Simulation summary

| compound | symmetry | method | formation energy [eV per atom] |
|---|---|---|---|
| orthorhombic SrCaNi2P2 | Aea2 | DFT (r2SCAN) | -1.0 |